{"formula": "Si2H6Se", "sg": "P4_32_12, #96", "xc": "r2SCAN+rVV10", "in-plane (ab) hole effective mass [m_e]": 2.3, "hole effective mass along the c axis [m_e]": 2.5}
{"formula": "PtAgNaF6", "sg": "P312, #149", "xc": "PET-MAD-S 1.6+D3(BJ) (machine-learned potential)", "lowest optical phonon frequency at Γ (imaginary shown as negative) [1/cm]": -44.47}
{"formula": "Zr2CuLaN4", "sg": "Cmcm, #63", "xc": "r²SCAN", "hole effective mass along the c axis [m_e]": 0.56, "hole mass along the a-axis [m_e]": 0.79, "hole eff. mass (b direction) [m_e]": 2.0}
{"formula": "Ba6SrZrB6O18", "sg": "R-3, #148", "case": "barium vacancy (V_Ba)", "xc": "r2SCAN with HSE06 band edges", "remark": "further charges may be stable", "0–0 transition energy for electron capture starting from charge state -1 [eV]": 3.98, "dFC (electron capture, initial charge state -1) [eV]": 1.20, "avg. phonon energy (e⁻ capture at q = -1) [meV]": 84, "lower bound on the Huang–Rhys factor S for electron capture in charge state -1": 14.3, "classical CC-diagram barrier to nonradiative electron trapping by a defect of charge -1 [eV]": 1.62, "vertical emission energy for radiative electron capture by the -1 state [eV]": 2.78}